With r2SCAN meta-GGA, we obtain for orthorhombic Zr3NiPt2ZnAl2 (space group Amm2) a quadrupole coupling size (Zn) of 4.26 MHz, a highest NQR line (Zn) of 1.15 MHz, a field gradient Vzz (Al) of -0.68 ×10²¹ V/m², a field gradient's asymmetry (Al) of 0.57, a quadrupole coupling size (Al) of 2.41 MHz and a highest NQR line (Al) of 0.685 MHz.
With DFT (PBEsol), we obtain for tetragonal UNiGa5 (space group P4/mmm) (remark: not the ground state; doubtful) a largest spin moment on one atom of 0.764 μB.
With r²SCAN+rVV10, we obtain for triclinic V2P4S13 (space group P-1) a bulk modulus of 18 GPa.
With r2SCAN meta-GGA, we obtain for Sr2MgGa2 (space group P4/mbm) an electrons per atom (filled shells, Ga 4s) of 1.5, a band centre from the Fermi level (filled shells, Ga 4s) of -5.78 eV, an electrons per atom (filled shells, Ga 4p) of 3.0 and a band centre from the Fermi level (filled shells, Ga 4p) of -1.34 eV.
With r2SCAN meta-GGA, we obtain for a Te-on-As substitution next to a Zn-on-Ga substitution in CuAu-type In0.5Ga0.5As (ordered alloy phase) a lowest energy found relative to the nearest pair (charge 0, 4.84 Å apart) of 0.19 eV and a lowest energy found relative to the nearest pair (charge 0, 5.01 Å apart) of 0.19 eV.
Calculations on amorphous C0.85Si0.15 (mass density 2.106 g cm⁻³) with r²SCAN+rVV10 (remark: a learned potential made the glass; this method failed its lab check; its conductivities tend to be low) yield a Allen-Feldman thermal conductivity at 300 K of 1.21 W/(m K) and a thermal diffusivity at 300 K of 0.734 mm²/s.
Calculations on monoclinic Mg2Cd2Hg2S4TeSe (space group Cm) (1/1 superlattice) with HSE06 hybrid DFT yield a mean electron effective mass of 0.16 m_e.
Calculations on Sr2Pd4ZnAs3 (space group P-4m2) with r2SCAN meta-GGA yield an interband ε2 (0.5 eV) of 59, an interband ε2 (0.75 eV) of 29, an interband ε2 (1 eV) of 22, an interband ε2 (1.25 eV) of 19, an interband ε2 (1.5 eV) of 19 and an interband ε2 (2 eV) of 11.
With r²SCAN shifted to the HSE06 gap, we obtain for FrIF4 (space group I4/mcm) a refractive index at 589 nm (across c) of 1.57 and a refractive index at 589 nm (along c) of 1.68.
With HSE06+D3, we obtain for monoclinic CuTeCl5 (space group C2) a calculated least direct gap of 1.75 eV, a density of 3.52 g/cm³ and an energy above competing phases of 55 meV/atom.
Calculations on holes in C8H5N4NaO4 (space group P-1) with r²SCAN + SOC (remark: The holes are so heavy that they may hop rather than move in bands, which the calculation assumes) yield a Seebeck coefficient at 300 K (doping 1e+18 per cm³) of 773 μV/K, a Seebeck coefficient at 300 K (doping 1e+19 per cm³) of 574 μV/K, a Seebeck coefficient at 300 K (doping 1e+20 per cm³) of 376 μV/K and a Seebeck coefficient at 300 K (doping 1e+21 per cm³) of 178 μV/K.
Calculations on rhombohedral B4C (at T = 600 K) with r2SCAN meta-GGA yield a lattice thermal conductivity within one 100 nm grain (a) of 30 W/(m K), a lattice thermal conductivity within one 100 nm grain (b) of 30 W/(m K) and a lattice thermal conductivity within one 100 nm grain (c) of 35 W/(m K).